Calculated properties

Bi₂(SO₄)₃ (R-3, rhombohedral) | an independent-particle absorption spectrum (r²SCAN, shifted to HSE06's gap) | computed optical absorption edge minus bandgap 0.07 eV | birefringence at 589 nm 0.013 | n at 589 nm 1.69
MgP₄Te (Pc, monoclinic), gap: HSE06, wavelength: 589, thickness: 500 | an independent-particle absorption spectrum (r²SCAN+rVV10, shifted to HSE06's gap) | computed optical absorption edge minus bandgap 0.00 eV | n at 589 nm 3.11 | birefringence at 589 nm 0.216